TiSi₃C₄ [R3m]
functional: r2SCAN
unit cell volume (hexagonal axes): 252.0 Å³
number of atoms in the cell: 24